Calculated properties

The Au_Rh defect (next to 2 Al and 10 Rh) in AlRh₇ (space group Fm-3m, no. 225) (1-in-28 replacement) was studied in r²SCAN+SOC, where its D(E) averaged from about 0.4 eV below to about 0.4 eV above E_F equals 0.950 states/eV per atom.

Within AM05+SOC, the As_Ge defect (4-fold site) in InIr₄Ca₂Ge₃ (space group P-4m2, no. 115) (dopant: As, 16.7%) is found to have a D(E) averaged from about 0.4 eV below to about 0.4 eV above E_F of 0.444 states/eV per atom.

Within r²SCAN+rVV10, the I_S defect (site 3 of 4) in MoTiS₂Se₂ (space group Pm, no. 6) (dopant: I, 12.5%) is found to have a D(E) averaged from about 0.4 eV below to about 0.4 eV above E_F of 0.417 states/eV per atom.

Within DFT-PBEsol, the Zn_Al defect in Al₂Ti₈CN₅ (space group P-3m1, no. 164) (dopant: Zn, 25%) is found to have a D(E) averaged from about 0.4 eV below to about 0.4 eV above E_F of 0.384 states/eV per atom.

Ni₅Co₆Ir (space group Cmmm, no. 65) (under uniaxial strain of +4.5% in the [001] direction) was studied in DFT-PBEsol (remark: doubtful: it relaxed to a cell whose proportions differ from the given one's by over 8%), where its D(E) averaged from about 0.4 eV below to about 0.4 eV above E_F equals 1.207 states/eV per atom, its spin polarization around the Fermi energy equals -50.48 %, its maximum spin magnetic moment on a single atom equals 1.735 μ_B, its strain energy per atom equals 14.69 meV per atom and its uniaxial stress (tension positive) equals 10.16 GPa.

The neutral V_Mo defect (site 1 of 2) in Mo₂Ta₂Se₅Te₃ (space group P1, no. 1) (24-atom supercell) was studied in DFT (LDA), where its D(E) averaged from about 0.4 eV below to about 0.4 eV above E_F equals 0.584 states/eV per atom.

The Y_W defect in D019 Ir₃W (space group P6₃/mmc, no. 194) (dopant: Y, 16.7%) was studied in LAK, where its D(E) averaged from about 0.4 eV below to about 0.4 eV above E_F equals 0.438 states/eV per atom.

Within DFT-PBEsol, CoVSe3 (space group P21/m) is found to have a D(E) averaged from about 0.4 eV below to about 0.4 eV above E_F of 0.602 states/eV per atom.